formula & space group & case & functional & mean lattice thermal conductivity at 300 K by the Boltzmann equation in a learned potential, with one element's mass changed [W/(m K)] & lattice thermal conductivity in its best direction at 300 K by the Boltzmann equation in a learned potential, with one element's mass changed [W/(m K)] & lattice thermal conductivity in its worst direction at 300 K by the Boltzmann equation in a learned potential, with one element's mass changed [W/(m K)] & ratio of the best direction's lattice thermal conductivity to the worst's at 300 K by the Boltzmann equation in a learned potential, with one element's mass changed & mean lattice thermal conductivity with one isotope of each element at 300 K by the Boltzmann equation in a learned potential, with one element's mass changed [W/(m K)] & mean width of the phonons, as a share of their frequency, at 300 K by the Boltzmann equation in a learned potential, with one element's mass changed [%] \\
\hline
ordered Cd$_{0.8}$Zn$_{0.2}$Te & I-4 & temperature: 300, mass of: Zn, mass: 112.4 & Boltzmann equation in PET-MAD, on a structure that the potential relaxed and DFT didn't, with Zn's mass set to 112.4 & 5.06 & 5.19 & 4.79 & 1.08 & 5.12 & 2.32 \\